Computed values

Task: estimate the r2SCAN result for Ca3NBr3 (P21/m).
Answer: unit-cell volume 348.5 Å³ and number of atoms in the cell 14

Task: estimate the rev-vdW-DF2 result for GeC (P6₃/mmc, hexagonal).
Answer: volume of the unit cell (Z = 2) 64.66 Å³ and volume per atom 16.16 Å³

Task: estimate the SG4 result for α′-Ag₃In.
Answer: unit cell volume (Z = 1) 70.89 Å³

Q: What does PET-MAD-S 1.6 (machine-learned potential) give for the beryllium copper zirconium sulfide BeCu₂ZrS₄ (C2, monoclinic)?
A: The volume of the unit cell is 294.2 Å³ and the number of formula units Z is 2.

Task: estimate the r2SCAN result for Y₂CoPtGa₄Al₈ (I4/mmm, tetragonal).
Answer: unit cell volume 563.6 Å³ and number of atoms in the cell 32

Task: estimate the r2SCAN+U result for the nickel titanium oxide Ni₇Ti₂O₁₁ (P-1, triclinic).
Answer: cell volume V 197.6 Å³ and number of atoms in the cell 20

Task: estimate the PBE+D3(BJ) result for TaReS₂Se₂ (P3m1, trigonal).
Answer: volume of the unit cell 113.8 Å³ and number of atoms in the cell 6

Q: What does r2SCAN+rVV10 give for the Ag-Zn-Ga compound AgZnGa (I4mm, tetragonal)?
A: The volume of the conventional unit cell (Z = 2) is 96.03 Å³.

Q: What does PBEsol give for the indium gallium aluminum nitride InGa₃Al₄N₈ (R3m, rhombohedral)?
A: The conventional cell volume (hexagonal axes, 48 atoms) is 547.0 Å³.

Q: What does r2SCAN give for the cerium thorium oxide CeTh₃O₈ (Pm-3m, cubic)?
A: The volume of the conventional unit cell (12 atoms) is 172.2 Å³ and the volume per atom is 14.35 Å³.

Q: What does r2SCAN+D3(BJ) give for ScSbS₂F₂ (Pmn2₁, orthorhombic)?
A: The unit cell volume is 244.7 Å³, the number of atoms in the cell is 12 and the volume per atom is 20.40 Å³.

Task: estimate the SevenNet-0 (machine-learned potential) result for the Co-Cu compound CoCu (P2/m, monoclinic).
Answer: unit cell volume 91.05 Å³, number of atoms in the cell 8 and volume per atom 11.38 Å³